Simulation summary

Ti4C (space group I41/amd)
functional: DFT (PBEsol)
unit-cell volume: 279.1 Å³
number of atoms in the cell: 20
volume per atom: 13.96 Å³

AgBiS2 (space group P-4m2)
functional: hybrid DFT (HSE06)
unit-cell volume: 113.2 Å³
number of formula units Z: 1
volume per atom: 28.30 Å³

Mo2Co2PtNi (space group No. 123)
functional: PET-OMat-S (machine-learned potential)
unit-cell volume (6 atoms): 79.60 Å³

PdAu3 (space group No. 25)
functional: DFT (PBEsol)
unit-cell volume (4 atoms): 65.52 Å³

Hf5Si3 (space group No. 193)
functional: MACE-MPA-0 (machine-learned potential)
unit-cell volume (16 atoms): 292.4 Å³

Rb3Rh3Sn4O14 (space group No. 1)
functional: DFT (r2SCAN)
unit-cell volume: 398.9 Å³
number of formula units Z: 1
volume per atom: 16.62 Å³

NbB2 (space group No. 194)
functional: hybrid DFT (HSE06)
unit-cell volume: 116.9 Å³
number of formula units Z: 4

Mo2CuRh (space group No. 25)
functional: AM05
unit-cell volume: 55.13 Å³
number of atoms in the cell: 4